First-principles data

crystal & symmetry & theory & remark & result \\
\hline
CmBO3 & Pna21 & r2SCAN+rVV10 & - & volume of the conventional unit cell 227.0 Å³; number of atoms in the cell 20 \\
Ag1 Ga1 Hg2 S4 & I-42m & r2SCAN & - & volume of the unit cell 379.5 Å³; number of atoms in the cell 16; volume per atom 23.72 Å³ \\
Ba2 Br2 O1 & Cmmm & SevenNet-0 (machine-learned potential) & - & unit-cell volume 317.8 Å³; number of atoms in the cell 10; volume per atom 31.78 Å³ \\
Cd3 Hg1 Mg1 S5 & R3m & PBEsol & - & unit cell volume (hexagonal axes, 30 atoms) 735.4 Å³ \\
Cu2 Ge1 Hg1 S2 Te2 & Fmm2 & r2SCAN & - & unit cell volume (32 atoms) 772.5 Å³ \\
Co1 La1 N3 & C2/m & r2SCAN & - & volume of the conventional unit cell 314.2 Å³; number of formula units Z 4 \\
HfTiNi2Si2 & Pmn21 & SevenNet-0 (machine-learned potential) & - & unit cell volume 167.5 Å³; number of atoms in the cell 12 \\
Ge4 Si4 V1 W3 & Imm2 & PBE & - & unit-cell volume (Z = 2) 345.5 Å³ \\
MgScCuPt & P4mm & r2SCAN & - & cell volume (Z = 1) 66.23 Å³ \\
Pb3 S2 Se1 & P3m1 & PET-OMat-S (machine-learned potential) & doubtful: it relaxed to a cell whose proportions differ from the given one's by over 8% & conventional cell volume (Z = 1) 220.5 Å³; volume per atom 36.76 Å³ \\
Si1 Te3 & P21/c & r2SCAN & - & cell volume V (16 atoms) 653.0 Å³ \\
ThCr2Si2-type BaPd2As2 & I4/mmm & PET-MAD-S 1.6 (machine-learned potential) & - & volume of the conventional unit cell (Z = 2) 212.6 Å³ \\
Ni2AgSb4 & C2/m & HSE06 & doubtful: it relaxed to a cell whose proportions differ from the given one's by over 8% & conventional cell volume (14 atoms) 309.9 Å³ \\
rock-salt InN & Fm-3m & PBEsol & - & cell volume V 99.93 Å³; number of atoms in the cell 8 \\
Co4 Ge3 Hf2 Si1 & Amm2 & N12 & - & cell volume 272.8 Å³; number of atoms in the cell 20; volume per atom 13.64 Å³ \\
C1 Ti3 Zn1 & P63/mmc & PBEsol & - & unit cell volume 136.5 Å³; number of atoms in the cell 10 \\